SrTiO$_{3}$/PbSnO$_{3}$ on a (001) KTaO$_{3}$ substrate by a dielectric-dependent hybrid with spin–orbit coupling -> valence band offset ΔE$_{v}$ (positive if lower in PbSnO$_{3}$) -0.215 eV, computed E$_{g}$(SrTiO$_{3}$) 3.371 eV, computed E$_{g}$(PbSnO$_{3}$) 3.183 eV
β-(Al$_{x}$Ga$_{1-x}$)$_{2}$O$_{3}$ (x = 0.25)/β-(Al$_{x}$Ga$_{1-x}$)$_{2}$O$_{3}$ (x = 0.75) on a (001) β-Al$_{1.25}$Ga$_{0.75}$O$_{3}$ substrate by a dielectric-dependent hybrid with spin–orbit coupling (remark: this method failed a lab check: barrier for holes) -> valence band offset ΔE$_{v}$ (positive if lower in β-Al$_{1.5}$Ga$_{0.5}$O$_{3}$) 0.253 eV